First-principles data

With HSE06+D3, we obtain for Ag2LiPCl6 [R3] a cell volume V (hexagonal axes) of 993.6 Å³ and a number of atoms in the cell of 30. With PBEsol, we obtain for Mo5Ta3 [Imm2] a unit cell volume of 257.5 Å³, a number of formula units Z of 2 and a volume per atom of 16.10 Å³. With r²SCAN+U, we obtain for OsFe2O6 [P42/mnm] a unit cell volume of 189.7 Å³ and a number of formula units Z of 2. Calculations on Pa2BaO6 [P63/mmc] with r²SCANh yield a unit cell volume (18 atoms) of 265.7 Å³. Calculations on NiSi2P3 [Imm2] with HSE06 yield a unit cell volume of 204.9 Å³, a number of formula units Z of 2 and a volume per atom of 17.07 Å³. With HSE12s+SOC, we obtain for La2Ru2PbSi [P4mm] a cell volume V (Z = 1) of 141.4 Å³. Calculations on In2AlGa3Zn2 [Immm] with r2SCAN yield a unit cell volume of 300.5 Å³, a number of formula units Z of 2 and a volume per atom of 18.78 Å³. With r2SCAN, we obtain for gray tin (tin) a unit cell volume (8 atoms) of 283.0 Å³ and a volume per atom of 35.37 Å³. Calculations on CuCl [Fm-3m] with CHGNet 0.3.0 (machine-learned potential) yield a unit cell volume of 133.8 Å³ and a number of atoms in the cell of 8. Calculations on SnRb4GeTe6 [P1] with r²SCAN+rVV10 yield a unit cell volume of 498.8 Å³, a number of formula units Z of 1 and a volume per atom of 41.57 Å³. With r2SCAN, we obtain for Zn6Au6Y [Immm] a volume of the unit cell (26 atoms) of 433.2 Å³. With r2SCAN, we obtain for BaScSe2F [P4/mmm] a unit cell volume (Z = 1) of 119.6 Å³. Calculations on InSbS2 [C2/m] with LDA yield a unit cell volume (16 atoms) of 409.8 Å³ and a volume per atom of 25.61 Å³. With r2SCAN, we obtain for LaCoGe3 [I4mm] a unit-cell volume of 185.6 Å³ and a number of atoms in the cell of 10. With PBEsol, we obtain for InBAsP [Pmn21] a cell volume V (8 atoms) of 149.3 Å³ and a volume per atom of 18.67 Å³. With r2SCAN, we obtain for AlW2 [P-3m1] a unit cell volume of 46.47 Å³ and a number of atoms in the cell of 3.